Simulation summary

Crystal  Symmetry  System  Functional  Remark  Result  lab value
Ca3MgCdO5  Cm, #8  -  HSE  -  calculated lowest direct bandgap 4.51 eV  -
Zr4SnC2Sb  P-6m2  at 3 GPa  GGA-PBEsol  -  atomic volume 17.2 Å³ per atom  -
Ba2Sr2CaTi5O15  Pm, #6  -  r²SCAN  -  elastic tensor component C46 -16.8 GPa  -
Na2Te  Fm-3m  (110) surface, ending in half a plane of Na2Te over Na2Te  r2SCAN+rVV10  -  surface energy σ 0.36 J/m2  -
Sr6TiO8  Fm-3m, #225  fluorine dopant on an oxygen site, site 24e at 0.2 0 0, in the growth that favours it most  r2SCAN with HSE06 band edges  further charges may be stable; Its formation energy is below zero at every Fermi level, so either the crystal takes up this defect in bulk, or a competing phase that would limit it isn't listed  defect formation energy with EF halfway between the VBM and CBM -1.48 eV  -
a-In–Ga–Zn–O (14.3 at.% In, 14.3 at.% Ga, 14.3 at.% Zn and 57.1 at.% O)  -  tungsten dopant on an indium site, mean over sites  HSE  this method failed its lab check; a learned potential made the glass  E(3+/2+) - E_VBM 2.52 eV; E_CBM - E(3+/2+) 0.17 eV  -
V3F10  Pmma, #51  -  HSE  -  calculated Eg 0.00 eV  -
La6As3P2Te  C2/m  -  r2SCAN+rVV10  -  bulk elastic modulus 72 GPa  -
MgMnSe2  P-4m2  -  r²SCAN  -  density 3.84 g cm⁻³; energy above the convex hull of competing phases 7 meV per atom; E_coh per atom 3.70 eV per atom  -
BaAlSn2  Cmcm, #63  -  r²SCAN  -  interband contribution to ε2 at 3 eV 17; interband contribution to ε2 at 5 eV 5.2  -
Rb4BiNp3Te8  R-3m, #166  -  r2SCAN+rVV10 shifted to the HSE06 gap  -  static refractive index n(0) 2.62; electronic dielectric constant 6.84; real refractive index (589 nm) 3.06; long-wavelength refractive-index anisotropy 0.290; Δn at 589 nm 0.649; direct-transition absorption onset at α = 1 × 10⁴ cm⁻¹ 1.86 eV  -
TiRh7  Fm-3m, #225  -  PET-MAD-S 1.6 (machine-learned potential)  -  lowest q = 0 optical phonon frequency ν_opt (minus sign if imaginary) 104.2 cm⁻¹  -
RuIr3O8  Immm, #71  -  r²SCAN  -  ħω_p (intraband, unscreened) 3.04 eV; minimum Drude plasma frequency over polarization directions 2.59 eV; lowest plasmon energy 8.70 eV; localised surface plasmon Q factor (−ε1/ε2) for 633 nm light 0.29; total solar absorptance of an opaque surface 59 %; T_lum (film thickness 10 nm) 75 %  -
Y4AgAl3(110) surface  P4/mmm, #123  5.0 Å film  HSE  -  work function φ 3.10 eV  -
CsLuZnSe3  Cmcm  -  r2SCAN+rVV10  -  me* 0.53 m_0  -
CaHfCu2  P4/mmm, #123  -  r²SCAN  -  interband contribution to ε2 at 0.5 eV 64; interband contribution to ε2 at 0.75 eV 28; interband contribution to ε2 at 1 eV 21; interband contribution to ε2 at 1.25 eV 14; interband contribution to ε2 at 1.5 eV 10; interband contribution to ε2 at 2 eV 13  -
C18H15AlCl3P  P-1, #2  -  r2SCAN+rVV10  -  formation enthalpy -0.19 eV per atom  -
wurtz-stannite Cu2CdSiS4  -  interstitial oxygen  r2SCAN, against HSE06's band edges  -  acceptor level position above Ev 1.22 eV; energy separation between the deepest defect level and the nearest band edge 1.12 eV  -
KRaYB6O12  R3, #146  -  r²SCAN  -  me* 0.54 m_0  -
Sb2S3  R-3m, #166  -  r2SCAN and r2SCAN+rVV10  -  electronic dielectric constant 15.8; ionic part of the relative permittivity 132; refraction index 3.98; birefringence δ 1.257; R (below Eg) 0.358; electronic polarisability 24.2 Å³ per formula unit  Sb2S3 (Pnma): electronic permittivity = 7.2 (in the basal plane, 320 K, infrared reflectance), refractive index = 3.308 (at 1550 nm, crystalline state, ellipsometry); Sb2S3 (stibnite, Pnma): size of the birefringence = 0.22 (single crystal, at 656 nm, difference of two measured principal indices)
LaSe2F  C2/m, #12  -  r²SCAN  -  mh* along b 0.42 m_0; effective mass of holes at 13° to the ab-plane normal 0.69 m_0; hole effective mass mh* at 13° from [100] 5.7 m_0  -
RbCaAs  P4/nmm  at 300 K  r2SCAN+rVV10  -  100 × F_cubic/F_harmonic at classical thermal displacements 19; percent 4-phonon contribution to τ⁻¹ of heat-carrying phonons 16; Wigner coherence term as a percentage of total κL 4  -
ZrTa2  Fd-3m, #227  -  r²SCAN  -  calculated Eg (with SOC) 0.00 eV  -
BiRuS(11-1) surface  P21/c, #14  -  r²SCAN  -  surface energy σ 1.00 J/m2  -